Task: estimate the OFR2 result for Bi4Al3GaO12 (P-1, No. 2).
Answer: unit-cell volume 220.5 Å³ and number of formula units Z 1

Q: What does DFT (r2SCAN) give for Th2GaSi3 (Imm2, No. 44)?
A: The cell volume (Z = 2) is 251.6 Å³.

Task: estimate the DFT (r2SCAN) result for PaOsP (P-3m1, No. 164).
Answer: cell volume 110.1 Å³ and number of atoms in the cell 6

Q: What does r2SCANh give for LiTaOsSn (F-43m, No. 216)?
A: The unit cell volume (Z = 4) is 250.7 Å³ and the volume per atom is 15.67 Å³.

Q: What does r2SCAN+rVV10 give for Ba2Rh2Zn (R-3m, No. 166)?
A: The unit cell volume (hexagonal axes, 15 atoms) is 485.5 Å³ and the volume per atom is 32.37 Å³.

Q: What does MS0 give for YAuPd4 (F-43m, No. 216)?
A: The cell volume is 408.1 Å³ and the number of formula units Z is 4.

Q: What does DFT (r2SCAN) give for Ti2MoRh (Pm-3m, No. 221)?
A: The unit cell volume (16 atoms) is 242.4 Å³.

Q: What does DFT (r2SCAN) give for Mg2Cd2SeTe3 (Fmm2)?
A: The unit-cell volume is 1044 Å³, the number of formula units Z is 4 and the volume per atom is 32.62 Å³.

Q: What does DFT (PBEsol) give for ZrNbN2 (P4/mmm, No. 123)?
A: The unit cell volume (4 atoms) is 44.47 Å³ and the volume per atom is 11.12 Å³.

Q: What does DFT (r2SCAN) give for ScZrRu2 (Fm-3m)?
A: The volume of the unit cell (16 atoms) is 268.5 Å³.

Task: estimate the DFT (r2SCAN) result for Ru (R-3m, No. 166).
Answer: cell volume (hexagonal axes, 9 atoms) 122.3 Å³

Q: What does r2SCAN+rVV10 give for ordered SiTe0.875S0.125 (R3m, No. 160)?
A: The volume of the conventional unit cell (hexagonal axes) is 1165 Å³ and the number of atoms in the cell is 48.

Task: estimate the hybrid DFT (HSE06) result for Cs3RbTl2In2Te4 (Pm, No. 6).
Answer: volume of the unit cell 548.5 Å³ and number of formula units Z 1

Task: estimate the DFT (LDA) result for Mg3SeTe2 (P3m1, No. 156) (remark: doubtful).
Answer: volume of the unit cell 178.6 Å³, number of formula units Z 1 and volume per atom 29.76 Å³

Task: estimate the DFT (r2SCAN) result for Na4K2I5Cl (C2/m, No. 12).
Answer: unit cell volume 841.7 Å³ and number of atoms in the cell 24

Task: estimate the DFT (PBE) result for In2GaAlAs4 (P3m1, No. 156).
Answer: cell volume V 212.6 Å³ and number of atoms in the cell 8